{"compound": "cesium gold chloride Cs2AuCl", "space_group": "R-3m", "method": "vdW-DF2", "unit cell volume (hexagonal axes, Z = 3) [Å³]": 575.6, "volume per atom [Å³]": 47.97}
{"compound": "HgSc2Se2Te2", "space_group": "C2", "method": "r2SCAN", "unit cell volume [Å³]": 471.5, "number of formula units Z": 2}
{"compound": "SnPbGe3Si3", "space_group": "Pm", "method": "r2SCAN", "unit cell volume (Z = 1) [Å³]": 199.5}
{"compound": "K3Lu(PO4)2", "space_group": "P-3m1", "method": "r2SCAN", "unit cell volume [Å³]": 205.0, "number of atoms in the cell": 14}
{"compound": "nickel platinum silicide NiPt3Si4", "space_group": "Pm", "method": "r2SCAN", "unit cell volume (Z = 1) [Å³]": 114.6}
{"compound": "lithium silver oxide Li7AgO4", "space_group": "P-43m", "method": "PBE", "unit cell volume [Å³]": 114.8, "number of atoms in the cell": 12, "volume per atom [Å³]": 9.564}
{"compound": "barium iron tantalum oxide Ba2FeTaO6", "space_group": "Fm-3m", "method": "LDA+U", "remark": "not the ground state", "unit cell volume [Å³]": 514.5, "number of atoms in the cell": 40}
{"compound": "Zn2GeSiN4", "space_group": "P21", "method": "PBE", "unit cell volume [Å³]": 178.2, "number of formula units Z": 2}
{"compound": "gadolinium phosphide GdP", "space_group": "Fm-3m", "method": "r2SCAN", "unit cell volume (8 atoms) [Å³]": 189.0, "volume per atom [Å³]": 23.63}
{"compound": "lithium zinc tin sulfide Li2ZnSnS4", "space_group": "I-42m", "method": "PET-OMAD-S (machine-learned potential)", "unit cell volume [Å³]": 331.7, "number of formula units Z": 2}
{"compound": "Ta-Ti-Mn compound Ta2Ti3Mn", "space_group": "R-3m", "method": "r2SCAN+rVV10", "unit cell volume (hexagonal axes, 18 atoms) [Å³]": 285.0}
{"compound": "YRh2PdGa4", "space_group": "R-3m", "method": "r2SCAN", "unit cell volume (hexagonal axes, Z = 3) [Å³]": 397.2}